Y₃RhPt₂Zn₂In in Amm2, no. 38 was studied in r2SCAN meta-GGA, where its V/N equals 20.1 Å^3/atom.
Within r2SCAN meta-GGA, spinel zinc indate in Fd3̄m, no. 227 (at 300 K) is found to have a median mean free path Λ of thermal energy carriers of 120 nm, a median speed of heat-carrying phonons of 2.9 km/s and a median τph (heat carriers) of 39 ps.
A selenium-on-arsenic substitution (site 6 of 6) in ordered GaP₀.₁₂₅As₀.₇₅Sb₀.₁₂₅ in Pm, no. 6 (1 in 12) was studied in SevenNet-0 (machine-learned potential), where its substitution energy E_sub equals -0.40 eV.
Within HSE06 hybrid DFT, ordered Hf₀.₅Zr₀.₅VSi in I4mm, no. 107 (on the lattice of HfZrNb2Si2) is found to have an average DOS within approximately ±0.2 eV of the Fermi level of 0.413 states/eV per atom.
LaCu₂Sn₂ in C2/m, no. 12 was studied in r2SCAN meta-GGA, where its imaginary part of the interband dielectric function at 0.5 eV equals 22, its imaginary part of the interband dielectric function at 0.75 eV equals 20, its imaginary part of the interband dielectric function at 1 eV equals 22, its imaginary part of the interband dielectric function at 1.25 eV equals 22, its imaginary part of the interband dielectric function at 1.5 eV equals 20 and its imaginary part of the interband dielectric function at 2 eV equals 21.
Within HSE06 hybrid DFT, orthorhombic perovskite CaVO₃ is found to have a max. atomic moment of 0.75 μB, a magnetization of 0.00 T and an energy of the lowest non-ferromagnetic order relative to the ferromagnetic state of -6 meV per magnetic atom.
Within r²SCAN+rVV10, a hexagonal terbium(0001)/tetragonal MgAs₄(100) stack is found to have a closest atomic contact across the interface of 2.70 Å and an interfacial dipole energy of -0.78 eV.
Within LC-ωPBE, 6H-silicon carbide in P6₃mc, no. 186 (+1% biaxial strain in the (10-10) plane, other dimensions held) is found to have a computed minimum direct band gap of 9.147 eV. In the lab, unstrained SiC (3C, F-43m) shows a smallest direct gap of 5.8 eV (X5v-X1c critical point transition, assigned with band calculation, reflectivity).